{"compound": "Ge2MoPt2Si", "space_group": "Pmc2_1", "method": "DFT (r2SCAN)", "ε_2^inter(3 eV)": 18, "ε_2^inter(5 eV)": 14}
{"compound": "Cu4GdIn", "space_group": "F-43m", "method": "DFT (r2SCAN)", "volumetric mass density [g/cm3]": 9.35, "decomposition energy (negative if stable) [meV atom⁻¹]": -18, "cohesion energy [eV per atom]": 3.94, "total density of states (TDOS) at E_F [per eV per atom]": 0.02}
{"compound": "Sc4CGa2", "space_group": "I4/mmm", "method": "DFT-PBEsol", "E_f [eV per atom]": -0.56}
{"compound": "IrGaS", "space_group": "Pmn21", "method": "rVV10", "computed E_g^dir [eV]": 0.954}
{"compound": "CaLiP", "space_group": "P-62m", "method": "DFT-PBEsol", "θ_D from the mean sound velocity [K]": 536.7}
{"compound": "Cr2HfO9Sr3", "space_group": "C2", "method": "r2SCAN+U", "antiferromagnetic-to-paramagnetic transition temperature [K]": 89, "magnetic transition temperature (MFA) [K]": 166, "Weiss temperature θ_W [K]": 2.3, "width of the magnon spectrum [meV]": 73, "spin-wave velocity v_sw (maximum) [km/s]": 14, "minimum spin-wave velocity [km/s]": 5.5}
{"compound": "CrO6Rh2", "space_group": "P-31m", "method": "DFT (r2SCAN)", "spin polarisation at the Fermi level [%]": 100}
{"compound": "AgF4Sr", "space_group": "I4/mcm", "system": "T = 300 K", "method": "DFT (r2SCAN)", "phononic part of the thermal conductivity for heat flow along the crystallographic a axis [W/mK]": 3.0, "phonon thermal conductivity along b [W/mK]": 3.0, "c-axis phonon thermal conductivity k_ph [W/mK]": 3.9}
{"compound": "Sc5Co2Ni", "space_group": "I4/mcm", "method": "DFT (r2SCAN)", "total magnetic moment per atom [Bohr magnetons per atom]": 0.04}
{"compound": "GaPd7Te2", "space_group": "I4/mmm", "method": "DFT (r2SCAN)", "bulk modulus K [GPa]": 132}
{"compound": "ordered ZnS0.6Te0.4", "space_group": "I-4m2", "method": "DFT (r2SCAN)", "lowest ω_opt(Γ) (< 0 if imaginary) [cm-1]": 46.86, "average lattice thermal conductivity at 300 K [W/mK]": 9.105, "lattice contribution to the thermal conductivity normal to the c axis at 300 K [W/mK]": 10.60, "mean phonon thermal conductivity κ_ph at 300 K, excluding phonon-isotope scattering [W/mK]": 9.417}
{"compound": "defect chalcopyrite zinc gallium selenide", "system": "start: r²SCAN", "method": "GW (G0W0 from r2SCAN)", "computed E_gap [eV]": 2.95, "experimental value": "band gap = 2.2 eV (defect chalcopyrite, 298 K, approximate)"}